Computed values

## m-HfO2, N_O-Ti_Hf complex
HSE results
remark: the host may rearrange around N_O–Ti_Hf(+5); the host may rearrange around N_O(+6); N_O(+6) may not be converged
binding energy for Fermi level at the host's own trapped hole's level (energy released on pairing): 0.72 eV

## Ca3PtIn3Si2 (#189)
r²SCAN results
ε_1 at 633 nm: 6.9
ε″(633 nm): 23

## TiCu2Al/AlGaSb2(001) metal-semiconductor junction
r²SCAN results
areal energy density of the interface: 0.96 J/m²

## CsCaP3O9 (#62)
r²SCAN results
energy above hull (E_hull): 0.0 meV per atom
atomisation energy per atom: 5.39 eV per atom
density: 2.83 g/cc

## Er2O2(CN2) (#164), at 600 K
r²SCAN results
cubic anharmonic force as a percentage of the harmonic force at classical thermal displacements: 22
percent 4-phonon contribution to τ⁻¹ of heat-carrying phonons: 19
wave-like tunneling share of κ_L in percent: 10

## Cs2SrBrCl3 (#71)
r²SCAN+rVV10 results
Bader volume averaged over Cs sites: 41.8 Å³
Bader volume averaged over Sr sites: 17.8 Å³
Bader volume averaged over Br sites: 40.5 Å³
Bader volume averaged over Cl sites: 39.9 Å³

## ScPSe (#62)
r²SCAN results
main component V_zz of the EFG tensor at Se: 3.79 ×10²¹ V/m²
(V_xx − V_yy)/V_zz at the Se site: 0.26

## Y3ScIr4 (#123)
r²SCAN results
remark: metallic, and in good metals electrons carry most of the heat
K/μ: 2.75
longitudinal elastic wave velocity (v_l): 4.32 km s⁻¹
shear wave velocity: 2.14 km s⁻¹
average speed of sound: 2.40 km s⁻¹
Debye temp.: 267 K
glass limit of κ_lat: 0.67 W m⁻¹ K⁻¹